Simulation summary

Calculations on As5Cu4Sc2 [I4/mmm, No. 139] with r²SCAN yield a ρλ along the worst axis of 51.9 ×10⁻¹⁶ Ω m². Calculations on IrPt3Rh4 [C2/m, No. 12] with r²SCAN yield a ρλ along the worst axis of 5.47 ×10⁻¹⁶ Ω m². Calculations on BaGaMg2Ru [P4/mmm, No. 123] with r²SCAN yield a ρλ along the worst axis of 27.6 ×10⁻¹⁶ Ω m². Calculations on C3Fe17Pr2 [R-3m, No. 166] with r²SCAN yield a ρλ along the worst axis of 29.0 ×10⁻¹⁶ Ω m² and a spin polarization of the current of 44 %. With r²SCAN, we obtain for Mg4In [I4/m] a ρλ along the worst axis of 11.0 ×10⁻¹⁶ Ω m². Calculations on La5Ru2Pt2 [Cmce] with r²SCAN yield a ρλ along the worst axis of 31.1 ×10⁻¹⁶ Ω m². With r²SCAN, we obtain for AlHf3Ir2NiZn2 [Amm2, No. 38] a ρλ along the worst axis of 29.2 ×10⁻¹⁶ Ω m². With r²SCAN, we obtain for AgBaO8Ru2 [C2/m, No. 12] a ρλ along the worst axis of 192 ×10⁻¹⁶ Ω m² and a spin polarization of the current of 100 %. With r²SCAN, we obtain for AlRh2Sc8 [Imm2, No. 44] a ρλ along the worst axis of 38.0 ×10⁻¹⁶ Ω m². Calculations on CoGeY [Pnma, No. 62] with r²SCAN yield a ρλ along the worst axis of 54.2 ×10⁻¹⁶ Ω m². Calculations on AuBi2CuMg2 [Pm, No. 6] with r²SCAN yield a ρλ along the worst axis of 48.9 ×10⁻¹⁶ Ω m². With r²SCAN, we obtain for NbSbTi6 [Amm2, No. 38] a ρλ along the worst axis of 43.2 ×10⁻¹⁶ Ω m².